PBEsol predicts that Pt<sub>2</sub>Ge (Pnma) has a volume of the conventional unit cell (Z = 4) of 183.8 Å³ and a volume per atom of 15.32 Å³.
PBEsol gives Fe5Si2Ge (I4/mmm) a unit-cell volume of 172.0 Å³, a number of atoms in the cell of 16 and a volume per atom of 10.75 Å³.
LAK gives Ti<sub>2</sub>SnC MAX phase a unit-cell volume (Z = 2) of 122.3 Å³ and a volume per atom of 15.29 Å³.
r²SCAN predicts that CrGa<sub>4</sub>Ge (C2/m) has a conventional cell volume (144 atoms) of 2660 Å³ and a volume per atom of 18.47 Å³.
PBEsol gives NbIr<sub>3</sub>Si<sub>4</sub> (R3) a unit cell volume (hexagonal axes) of 336.3 Å³ and a number of formula units Z of 3.
SCAN+rVV10 predicts that W<sub>4</sub>MoC<sub>4</sub> (I4/m) has a unit cell volume (Z = 2) of 196.0 Å³.
r²SCAN gives AlSiSe (R-3m) a cell volume V (hexagonal axes) of 433.3 Å³, a number of formula units Z of 6 and a volume per atom of 24.07 Å³.
HSE06+D3 predicts that BeH<sub>2</sub> (Ibam) has a unit-cell volume (12 atoms) of 111.6 Å³.
r²SCAN gives Rb<sub>34</sub>Sr<sub>7</sub>S<sub>24</sub> (P1) a cell volume V of 2417 Å³, a number of atoms in the cell of 65 and a volume per atom of 37.18 Å³.
r²SCAN predicts that Y6PSb5 (C2/m) has a cell volume (Z = 2) of 689.2 Å³.
PBE+D3(BJ) predicts that TaNbS<sub>4</sub> (Cm) has a cell volume V of 223.6 Å³ and a number of formula units Z of 2.
LDA predicts that CdHfN2 (R-3m) has a cell volume (hexagonal axes, 12 atoms) of 146.3 Å³ and a volume per atom of 12.19 Å³.
EAM (force field) gives Fe2CoNi (P2/m) a volume of the conventional unit cell (4 atoms) of 45.72 Å³.
HSE06 gives orthorhombic AgNbO<sub>3</sub> (Pbcm) a volume of the unit cell of 490.4 Å³ and a number of atoms in the cell of 40.
PBE gives Hf2ZrCN2 (Imm2) a unit cell volume of 145.6 Å³, a number of formula units Z of 2 and a volume per atom of 12.13 Å³.
PBE gives SnZn<sub>2</sub>PAs (P4mm) a conventional cell volume of 115.6 Å³ and a number of formula units Z of 1.